DFT (PBEsol) predicts that NiInLi₂F₈ (Cmmm) has a unit cell volume (Z = 2) of 267.5 Å³ and a volume per atom of 11.14 Å³. DFT (r2SCAN) predicts that Mo₃Ti₂HfN₆ (P3m1) has a unit cell volume (12 atoms) of 121.6 Å³.